r2SCAN run on ZrCoH₃ (Cmcm) finished: volume scaling exponent of the magnetic moment = 1.05, modulus of hydrostatic compression = 148 GPa